Computed values

Task: estimate the r²SCAN result for orthorhombic Tl4Hg2Cl3F in C222.
Answer: volume of the unit cell (Z = 2) 660.5 Å³